{"formula": "w-boron nitride", "xc": "PBE+D3", "unit cell volume [Å³]": 23.72, "number of formula units Z": 2}
{"formula": "tetragonal HfZrCN", "sg": "P4/mmm", "xc": "PBEsol", "unit cell volume (4 atoms) [Å³]": 48.18, "volume per atom [Å³]": 12.04}
{"formula": "NaTi3Ru2IrAlBi", "sg": "I-4m2", "xc": "PBEsol", "unit cell volume [Å³]": 637.2, "number of atoms in the cell": 36, "volume per atom [Å³]": 17.70}
{"formula": "MnAl2PbO6", "sg": "R3", "xc": "GAM", "remark": "not the ground state", "unit cell volume (hexagonal axes, 30 atoms) [Å³]": 326.7}
{"formula": "tetragonal Sc2Au2CdCu", "sg": "I4/mmm", "xc": "PET-MAD-S 1.6 (machine-learned potential)", "unit cell volume [Å³]": 436.5, "number of atoms in the cell": 24}
{"formula": "tetragonal lanthanum copper oxyselenide (LaCuOSe)", "sg": "P4/nmm", "xc": "r2SCAN+rVV10", "unit cell volume (Z = 2) [Å³]": 142.7, "volume per atom [Å³]": 17.84}
{"formula": "tetragonal La12AlGaAs2", "sg": "I4/mmm", "xc": "PET-OMat-S (machine-learned potential)", "unit cell volume [Å³]": 943.2, "number of formula units Z": 2, "volume per atom [Å³]": 29.47}
{"formula": "orthorhombic Cr3Au5", "sg": "Cmmm", "xc": "PET-OMat-S (machine-learned potential)", "remark": "not the ground state", "unit cell volume (Z = 2) [Å³]": 274.6}
{"formula": "CsK2Au3C6", "sg": "C2/m", "xc": "PBEsol", "remark": "doubtful: it relaxed to a cell whose proportions differ from the given one's by over 8%", "unit cell volume (Z = 2) [Å³]": 609.4, "volume per atom [Å³]": 25.39}
{"formula": "tetragonal CaCrRh2", "sg": "P4/mmm", "xc": "PBEsol", "unit cell volume [Å³]": 63.27, "number of formula units Z": 1}
{"formula": "rhombohedral MgZrSb2", "sg": "R-3m", "xc": "r2SCAN+rVV10", "unit cell volume (hexagonal axes) [Å³]": 306.1, "number of formula units Z": 3, "volume per atom [Å³]": 25.51}
{"formula": "monoclinic CoPTe", "sg": "P21/c", "xc": "PET-OMat-S (machine-learned potential)", "unit cell volume [Å³]": 206.9, "number of formula units Z": 4, "volume per atom [Å³]": 17.24}
{"formula": "orthorhombic lithium iron phosphate (LiFePO4)", "sg": "Cmcm", "xc": "r2SCAN+U", "unit cell volume [Å³]": 283.6, "number of formula units Z": 4, "volume per atom [Å³]": 10.13}
{"formula": "orthorhombic SrCa3Ir2Ag2N2", "sg": "Cmmm", "xc": "PBEsol", "unit cell volume [Å³]": 389.1, "number of formula units Z": 2, "volume per atom [Å³]": 19.45}
{"formula": "monoclinic Na2AuNpO6", "sg": "C2/m", "xc": "r2SCAN", "unit cell volume (20 atoms) [Å³]": 283.4}
{"formula": "orthorhombic CoNi3Si8", "sg": "Pmmm", "xc": "PET-OMat-S (machine-learned potential)", "unit cell volume [Å³]": 157.2, "number of formula units Z": 1, "volume per atom [Å³]": 13.10}
{"formula": "orthorhombic Al2Ga2P2BiSb", "sg": "Pmm2", "xc": "PBEsol", "unit cell volume [Å³]": 198.9, "number of formula units Z": 1}
{"formula": "Cd4P2I3", "sg": "Pbca", "xc": "rev-vdW-DF2", "unit cell volume [Å³]": 2094, "number of atoms in the cell": 72}
{"formula": "SnPb3Te4", "sg": "Pm-3m", "xc": "r2SCAN+rVV10", "unit cell volume (8 atoms) [Å³]": 268.7, "volume per atom [Å³]": 33.59}
{"formula": "cubic germanium phosphide (GeP)", "sg": "Fm-3m", "xc": "r2SCAN+rVV10", "unit cell volume (8 atoms) [Å³]": 135.3}
{"formula": "LuPtSn", "sg": "P-62m", "xc": "r2SCAN", "unit cell volume [Å³]": 187.7, "number of atoms in the cell": 9}
{"formula": "orthorhombic Ba2InSbSe5", "sg": "Cmc21", "xc": "vdW-DF-cx", "unit cell volume (Z = 4) [Å³]": 1057}
{"formula": "orthorhombic FeCo2", "sg": "Cmmm", "xc": "r2SCAN", "unit cell volume [Å³]": 135.1, "number of atoms in the cell": 12}
{"formula": "orthorhombic Ba2LaO3", "sg": "Immm", "xc": "r2SCAN", "unit cell volume [Å³]": 234.7, "number of formula units Z": 2}
{"formula": "WO3", "sg": "Pbcm", "xc": "PET-OMAD-S (machine-learned potential)", "unit cell volume (16 atoms) [Å³]": 223.0}
{"formula": "KNbO3", "sg": "P4mm", "xc": "r2SCAN+rVV10", "unit cell volume (5 atoms) [Å³]": 64.15}
{"formula": "SnGePb6", "sg": "P-42m", "xc": "SCAN", "unit cell volume (8 atoms) [Å³]": 302.0, "volume per atom [Å³]": 37.75}
{"formula": "PbBiO2Cl", "sg": "Cmcm", "xc": "r2SCAN", "unit cell volume (Z = 4) [Å³]": 395.6}
{"formula": "orthorhombic Zr2Rh4CoNi", "sg": "Cmmm", "xc": "MACE-MPA-0 (machine-learned potential)", "unit cell volume (16 atoms) [Å³]": 239.6, "volume per atom [Å³]": 14.98}
{"formula": "CaAgCuCl4", "sg": "Pm", "xc": "r2SCAN", "unit cell volume [Å³]": 1044, "number of atoms in the cell": 42, "volume per atom [Å³]": 24.86}
{"formula": "ZrVSi", "sg": "P4/nmm", "xc": "PBE", "unit cell volume (6 atoms) [Å³]": 98.37, "volume per atom [Å³]": 16.40}
{"formula": "tetragonal Pu2Ni2In", "sg": "P4/mbm", "xc": "r2SCAN", "unit cell volume (Z = 2) [Å³]": 198.3}